Calculated properties

2H-zinc monosulfide (temperature: 300) was studied in PBEsol, where its lattice thermal conductivity along c at 300 K by the Boltzmann equation in PBEsol equals 41.29 W/(m K). As measured, ZnS (zincblende, F-43m) has a thermal conductivity of 26.4 W/(m K) (273 K, natural mineral).
Sc3AlO6 (scandium aluminum oxide) [R-3, rhombohedral] (temperature: 300) was studied in PBEsol, where its lattice thermal conductivity along c at 300 K by the Boltzmann equation in PBEsol equals 14.86 W/(m K).